1. YInNb2O8 (#3): HSE06+BSE lowest direct exciton binding energy 0.470 eV, refractive index at 589 nm including excitonic effects 2.270
2. C10H16N2O2 (#2): G0W0+BSE lowest direct exciton binding energy 1.435 eV, optical gap (lowest bright exciton) 3.910 eV, refractive index at 589 nm including excitonic effects 1.737
3. C14H14N4O6 (#2), P = 2 GPa: HSE06+BSE lowest direct exciton binding energy 1.419 eV
4. rock-salt CaO (Fm-3m), +1.2% uniaxial strain along [110]: HSE06+BSE lowest direct exciton binding energy 0.476 eV, optical gap (lowest bright exciton) 5.161 eV, refractive index at 589 nm including excitonic effects 2.018; vs lab value: unstrained CaO (Fm-3m): refractive index 1.83 (at 589.3 nm, 293 K)
5. Ca4LaB3O10 (#8), P = 10 GPa: G0W0+BSE (remark: doubtful) lowest direct exciton binding energy 1.013 eV, optical gap (lowest bright exciton) 6.485 eV, refractive index at 589 nm including excitonic effects 1.784
6. KBiZr2O6 (#146): HSE06+BSE lowest direct exciton binding energy 0.488 eV, reflectance R at λ = 589 nm 14.93 %, real part of the complex refractive index at 589 nm 2.259
7. Li2H6S3O (#8): HSE06+BSE lowest direct exciton binding energy 0.708 eV, optical gap (lowest bright exciton) 4.107 eV, refractive index at 589 nm including excitonic effects 1.964
8. coesite (silicon(IV) oxide), (010) plane strained biaxially by +1%: HSE06+BSE lowest direct exciton binding energy 1.009 eV, refractive index at 589 nm including excitonic effects 1.643; vs lab value: unstrained SiO2 (moganite, C2/c): refractive index 1.52 (at 589 nm, mean index); unstrained SiO2 (α-quartz, P3121): exciton binding energy 0.6 eV (single crystal, approximate, absorption edge minus first exciton peak)